DFT results

| Compound | System | Method | Remark | Result |
|---|---|---|---|---|
| amorphous W–O (25 at.% W and 75 at.% O) | S substituting for O (S_O), mean of the individual site values | HSE06 | this method missed its lab check; a learned potential made the glass; only 3 of 6 sites gave a value | vertical (Franck–Condon) -1 → 0 transition level above the VBM 2.54 eV; vertical (Franck–Condon) -1 → 0 transition level below the CBM 1.17 eV |
| amorphous Hf–Si–O (16.7 at.% Hf, 16.7 at.% Si and 66.7 at.% O) | Te substituting for Hf (Te_Hf), mean of the individual site values | HSE06 | this method missed its lab check; a learned potential made the glass | vertical (Franck–Condon) +2 → +1 transition level above the VBM 3.75 eV; vertical (Franck–Condon) +2 → +1 transition level below the CBM 2.19 eV; vertical (Franck–Condon) +1 → 0 transition level above the VBM 2.44 eV; vertical (Franck–Condon) +1 → 0 transition level below the CBM 3.50 eV; vertical (Franck–Condon) -1 → 0 transition level above the VBM 1.74 eV; vertical (Franck–Condon) -1 → 0 transition level below the CBM 4.20 eV |